Calculated properties

We ran r2SCAN + SOC on BaSr2AsN in P4/mmm (remark: The undoped crystal's own electrons and holes change the coefficient by 10 μV/K or more up to 10¹⁹ per cm³ at 300 K, up to 10²⁰ at 600 K and up to 10²⁰ at 900 K, and the second set's often at heavier doping and lower temperature too. Those values, of which some even have their sign reversed, hang on the gap, and on giving electrons and holes the same relaxation time. r2SCAN usually makes a gap too narrow. HSE06 gives these bands a gap of 0.50 eV) and found that its intrinsic Seebeck coefficient at 300 K with DOS scattering is -125 uV/K, its intrinsic Seebeck coefficient at 600 K with DOS scattering is -95 uV/K and its intrinsic Seebeck coefficient at 900 K with DOS scattering is -89 uV/K.
We ran r2SCAN + SOC on ordered W0.25Mo0.75Te1.5Se0.5 in No. 187 (remark: The undoped crystal's own electrons and holes change the coefficient by 10 μV/K or more up to 10¹⁹ per cm³ at 600 K and up to 10²⁰ at 900 K, and the second set's often at heavier doping and lower temperature too. Those values, of which some even have their sign reversed, hang on the gap, and on giving electrons and holes the same relaxation time. r2SCAN usually makes a gap too narrow) and found that its intrinsic Seebeck coefficient at 300 K with DOS scattering is -625 uV/K, its intrinsic Seebeck coefficient at 600 K with DOS scattering is -383 uV/K and its intrinsic Seebeck coefficient at 900 K with DOS scattering is -279 uV/K.
When Ba2TaO3N in No. 63 is calculated with r2SCAN + SOC, the intrinsic Seebeck coefficient at 900 K with DOS scattering is -514 uV/K.
We ran HSE06 + SOC on SnSe2 in No. 166 and found that its intrinsic Seebeck coefficient at 600 K with DOS scattering is -797 uV/K and its intrinsic Seebeck coefficient at 900 K with DOS scattering is -539 uV/K.
When SbAsTeSe2 in No. 160 is calculated with HSE06 + SOC, the intrinsic Seebeck coefficient at 300 K with DOS scattering is -406 uV/K, the intrinsic Seebeck coefficient at 600 K with DOS scattering is -248 uV/K and the intrinsic Seebeck coefficient at 900 K with DOS scattering is -176 uV/K.
When CdC10N2H8I2 in No. 65 is calculated with r2SCAN + SOC, the intrinsic Seebeck coefficient at 900 K with DOS scattering is 977 uV/K.
We ran HSE06 + SOC on ScSbS3 in No. 11 and found that its intrinsic Seebeck coefficient at 600 K with DOS scattering is 531 uV/K and its intrinsic Seebeck coefficient at 900 K with DOS scattering is 334 uV/K.
We ran HSE06 + SOC on PtS2 in R-3m and found that its intrinsic Seebeck coefficient at 900 K with DOS scattering is -296 uV/K.